Simulation summary

Calculations on NaZrAsO₅ in C2/c with PBEsol yield a cell volume V of 435.0 Å³, a number of atoms in the cell of 32 and a volume per atom of 13.59 Å³. With PBE, we obtain for Nb₂Cr₂CN in P4mm a unit cell volume of 68.39 Å³, a number of atoms in the cell of 6 and a volume per atom of 11.40 Å³. With r2SCAN, we obtain for RaIr4S8 in C2/m a cell volume of 487.2 Å³ and a number of formula units Z of 2. Calculations on Fe₃Co₃Ni₂ in Fmmm with EAM (force field) yield a cell volume (32 atoms) of 360.0 Å³. Calculations on NbIrTe₄ in P2/m with r2SCAN+rVV10 yield a conventional cell volume (6 atoms) of 163.5 Å³ and a volume per atom of 27.25 Å³. Calculations on SbBr in P2₁/m with r2SCAN+rVV10 yield a unit cell volume (Z = 4) of 264.7 Å³. With r2SCAN+rVV10, we obtain for Cs₂NiSe₆ in C2/m a volume of the conventional unit cell of 572.8 Å³ and a number of formula units Z of 2. Calculations on ZrTi₂Al in Amm2 with r2SCAN yield a conventional cell volume of 291.5 Å³ and a number of formula units Z of 4. Calculations on Ag₁₂ZnSn₃ in P4/mmm with r2SCAN yield a cell volume (Z = 1) of 292.2 Å³. With r2SCAN+rVV10, we obtain for C₁₃H₁₃NO₃S in P1̄ a unit-cell volume (Z = 2) of 582.8 Å³. Calculations on rock salt GeS in Fm3̄m with PBEsol yield a conventional cell volume (Z = 4) of 152.1 Å³. With PBEsol, we obtain for AmO2 in P42/mnm a unit cell volume (6 atoms) of 87.69 Å³ and a volume per atom of 14.62 Å³. Calculations on Sr₂MnNiO₅ in Ima2 with PBE+U yield a unit cell volume (Z = 4) of 500.0 Å³ and a volume per atom of 13.89 Å³. Calculations on MoWO₄ in P4/mmm with r2SCAN yield a conventional cell volume of 59.95 Å³, a number of formula units Z of 1 and a volume per atom of 9.991 Å³. Calculations on SrNb₂Ir₂ in I4/mmm with HSE06 yield a volume of the unit cell of 210.4 Å³ and a number of formula units Z of 2. Calculations on Ba₂InBi₅ in I4mm with PBEsol yield a unit cell volume of 516.7 Å³ and a number of formula units Z of 2. With PET-MAD-S 1.6 (machine-learned potential), we obtain for Au₈Zn₂Tl in C2/m (remark: doubtful: it relaxed to a cell whose proportions differ from the given one's by over 8%) a volume of the unit cell of 403.8 Å³ and a number of formula units Z of 2. Calculations on AuSbSe₂ in P3m1 with AM05 yield a cell volume V (Z = 1) of 117.5 Å³. Calculations on CdSiP₂ chalcopyrite with HISS yield a unit cell volume (Z = 4) of 335.3 Å³ and a volume per atom of 20.96 Å³. Calculations on NiIn₅ in Pmma with r2SCAN yield a cell volume (12 atoms) of 268.1 Å³. Calculations on Zn₅CdS₅Se in P2 with r2SCAN yield a cell volume (Z = 1) of 251.6 Å³. With HSE06+D3, we obtain for BaZnAsI in R3̄m a cell volume (hexagonal axes) of 785.8 Å³ and a number of atoms in the cell of 24. Calculations on VPt₂Al in Fm3̄m with AM05 yield a volume of the conventional unit cell of 231.4 Å³ and a number of formula units Z of 4. With PET-OMat-S (machine-learned potential), we obtain for Sc₂Ni₂Si in Immm a unit cell volume of 155.1 Å³ and a number of formula units Z of 2. With SevenNet-l3i5 (machine-learned potential), we obtain for SiO₂ in P6₃22 a volume of the conventional unit cell of 195.2 Å³ and a number of atoms in the cell of 12. Calculations on Hf₆Mn₁₆Ge₇ in Fm3̄m with PBE yield a unit-cell volume (116 atoms) of 1647 Å³ and a volume per atom of 14.20 Å³. Calculations on Ag₂LiRhH₆ in P3̄m1 with LDA yield a volume of the unit cell (Z = 1) of 113.1 Å³. Calculations on (N₃S₄)(Br₃) in Cmcm with r2SCAN+D4 yield a cell volume (40 atoms) of 1020 Å³. With r2SCAN+SOC, we obtain for SrLaAg₂Ge₂ in P3̄m1 a cell volume V (6 atoms) of 149.9 Å³. With r2SCAN, we obtain for SnTe₅ in P2/m a cell volume (6 atoms) of 198.5 Å³ and a volume per atom of 33.08 Å³. Calculations on NiAu₂In₄ in R3̄m with r2SCAN yield a cell volume V (hexagonal axes) of 449.6 Å³, a number of atoms in the cell of 21 and a volume per atom of 21.41 Å³. Calculations on La6MgCu2 in Immm with r2SCAN yield a unit cell volume of 1127 Å³ and a number of atoms in the cell of 36.